Computed values

compound; space group; case; functional; remark; result; experiment
Rb2IrO2F4; #12; sulfur substituting for oxygen (S(O)), 1 in 8; PBEsol; -; substitution energy 1.97 eV; -
Zr2RuGe2; #12; -; r2SCAN; -; "unscreened plasma energy of free electrons 2.61 eV; least unscreened plasma energy over polarisations 2.40 eV; lowest plasmon 18.78 eV; sunlight absorbed by an opaque piece 48 %; daylight through a 10 nm film 23 %; width of hyperbolic range 0.00 eV"; -
BaSn2O3; #5; -; r2SCAN; -; "electrons per atom (filled shells, Ba 5p) 5.9; band centre from the valence band top (filled shells, Ba 5p) -11.81 eV; electrons per atom (filled shells, Sn 5s) 1.4; band centre from the valence band top (filled shells, Sn 5s) -4.67 eV; electrons per atom (filled shells, Sn 5p) 1.4; band centre from the valence band top (filled shells, Sn 5p) -2.70 eV"; -
YPt2Ga; #194; -; r2SCAN; metallic, and in good metals electrons carry most of the heat; "bulk over shear modulus 3.00; longitudinal sound speed 4.08 km/s; transverse sound speed 1.96 km/s; mean sound speed 2.21 km/s; Debye temperature 248 K; minimum lattice thermal conductivity 0.63 W/(m K)"; -
KCuAuBr6; #1; -; r²SCAN+U+rVV10; -; calculated band gap 0.97 eV; -
amorphous Hf41Zr39Al20 oxide; -; -; r²SCAN+rVV10; a learned potential made the glass; "electronic dielectric constant 4.26; static dielectric constant 20.1"; -
B2 MgAg; Pm-3m; -; rev-vdW-DF2; -; "isotropic shear modulus 29.1 GPa; isotropic Young's modulus 76.4 GPa; isotropic Poisson's ratio 0.313; elastic constant C11 85.5 GPa; elastic constant C12 59.6 GPa; elastic constant C13 59.6 GPa"; C11 = 84 GPa (B2, single crystal, 298 K), C12 = 59.3 GPa (beta', single crystal, 77 K)
MgMoN2; P63/mmc; -; r2SCAN; -; "Frohlich binding (hole) 19 meV; Frohlich binding (electron) 32 meV"; -
Ba2OF2; #72; -; r2SCAN; -; distance to the next valence band 0.00 eV; -
Cs4In2S5; P-1; -; HSE06; -; "calculated least direct gap 3.28 eV; calculated band gap with spin-orbit coupling 3.28 eV"; -
Sr2MgIn; Fm-3m; -; r2SCAN; -; states at the Fermi level 0.65 per eV per atom; -
C23H30O9; #1; -; r²SCAN+rVV10; -; "energy above hull 208 meV/atom; cohesive energy 4.72 eV/atom; density 1.37 g/cm³"; -
CaMgAg; #62; -; r2SCAN; -; resistivity at 300 K 12.0 μΩ cm; -
Cs3Ge2Br3Cl4; Imm2; -; r²SCAN+rVV10; -; "electron mass (along a) 0.068 m_e; electron mass (along c) 1.2 m_e"; -
BaSrBiAt; R3m; -; r²SCAN+rVV10; -; calculated band gap 1.25 eV; -
Fe4Pd5Cu; P4/mmm; -; r2SCAN; -; "interband ε2 (3 eV) 12; interband ε2 (5 eV) 5.7"; -
InSbSe; #6; -; r²SCAN + spin-orbit coupling; The undoped crystal's own electrons and holes change the coefficient by 10 μV/K or more up to 10¹⁸ per cm³ at 900 K, and the second set's often at heavier doping and lower temperature too. Those values hang on the gap, and on giving electrons and holes the same relaxation time. r2SCAN usually makes a gap too narrow. HSE06 gives these bands a gap of 1.30 eV; "undoped conductivity over relaxation time (600 K) 0.00018 ×10¹⁸ per Ω m s; undoped conductivity over relaxation time (900 K) 0.0097 ×10¹⁸ per Ω m s"; -
HfVO4; #12; -; Boltzmann equation in r²SCAN; -; "share of the lattice thermal conductivity that is tunnelling between modes at 300 K by the Boltzmann equation in r2SCAN 4.93 %; mean width of the phonons, as a share of their frequency, at 300 K by the Boltzmann equation in r2SCAN 2.40 %"; -
SmCo9Si4; #140; -; r2SCAN; -; "absorption of a small sphere in water (400 to 700 nm) 17 μm²/μm³; absorption of a small sphere in water (700 to 1350 nm) 5.0 μm²/μm³"; -
AgCuCdSiTe4; #82; promethium substituting for cadmium (Pm(Cd)); DD-RSH-CAM; 4f levels left out; "transition level above valence band (+1/0) 1.19 eV; transition level below conduction band (+1/0) 0.19 eV"; -
Bi2ZnTiO6; #38; -; r2SCAN; -; "mean Bader charge (Bi) 1.92 e; mean Bader charge (Zn) 1.36 e; mean Bader charge (Ti) 2.26 e; mean Bader charge (O) -1.24 e"; -
TiSn3O8; #71; p-type carriers; HSE06 + spin-orbit coupling; -; "Seebeck coefficient at 600 K (doping 1e+18 per cm³) 646 μV/K; Seebeck coefficient at 600 K (doping 1e+19 per cm³) 448 μV/K; Seebeck coefficient at 600 K (doping 1e+20 per cm³) 255 μV/K; Seebeck coefficient at 600 K (doping 1e+21 per cm³) 97 μV/K"; -
KCrO2; P63/mmc; -; r²SCAN+U; -; "electron mass (in the ab plane) 2.4 m_e; electron mass (along c) 5.5 m_e"; -
Ca2CuO3; #71; -2% biaxial strain in the (100) plane; PBEsol; -; lowest optical phonon at the zone centre (negative if imaginary) 169.6 cm⁻¹; -
SnGeSe3; P-31m; -; r²SCAN+rVV10; -; "shear modulus 14.6 GPa; Young's modulus 37.9 GPa; Poisson ratio 0.30; density 5.47 g/cm³; hydrostatic bulk modulus 28.2 GPa; universal anisotropy index 2.4"; -
Fe2Ni5Rh; #55; -; r2SCAN; -; "site moments (Fe) 3.21 μB; site moments (Rh) 0.71 μB"; -
Ac3GeSe2; #71; -; r²SCAN+rVV10; -; "states at the Fermi level per eV per atom of its element (Ac 6d) 0.45; states at the Fermi level per eV per atom of its element (Ac 5f) 0.067; states at the Fermi level per eV per atom of its element (Ge 4s) 0.002; states at the Fermi level per eV per atom of its element (Ge 4p) 0.13; states at the Fermi level per eV per atom of its element (Se 4p) 0.040"; -
RuNb3S6; P6322; -; r2SCAN; -; "quadrupole coupling size (S) 8.06 MHz; highest NQR line (S) 4.05 MHz"; -
Sc6RuCu5; #65; -; r2SCAN; -; "electrons per atom (filled shells, Sc 3d) 1.9; band centre from the Fermi level (filled shells, Sc 3d) -1.96 eV; electrons per atom (filled shells, Ru 4d) 7.6; band centre from the Fermi level (filled shells, Ru 4d) -2.13 eV; electrons per atom (filled shells, Cu 3d) 9.7; band centre from the Fermi level (filled shells, Cu 3d) -3.36 eV"; -
AlGaNP; P1; +0.75% uniaxial strain along [100]; PET-MAD-S 1.6 (machine-learned potential); -; volume 15.2 Å³/atom; -
SiGe; #95; +2.4% uniaxial strain along [001]; r2SCAN; -; volume 21.6 Å³/atom; -
Ti4Mn3Cu; #47; -; r²SCAN + spin-orbit coupling; -; "orbital moments (spins along b, Cu) -0.001 μB; orbital moments (spins along a, Cu) -0.003 μB"; -